Computed values

La6WO12 in R-3 by r2SCANh -> V/N 16 Å³/atom
Sr2Sc2Ag2Te3Se3 in Amm2 by AM05 -> V/N 26 Å³/atom
AgPN2 in I-42d by r2SCAN -> V/N 11 Å³/atom
YZrIr2Al in I-4m2, under uniaxial strain of +1.2% in the [001] direction by PBEsol -> V/N 20 Å³/atom